Simulation summary

When CuInSnS4 in Imma (carriers: holes) is calculated with HSE06 with spin-orbit coupling where it matters, averaged at 300 K, over all directions, the avg. m_h* at the HSE06 level is 0.99 m₀.